Calculated properties

Formula	Space group	Method	Magnetic moment per formula unit [μB]
ZrCuGa	P63/mmc	r²SCAN	0.00
AlTa2O6	Cmmm	r²SCAN0	0.00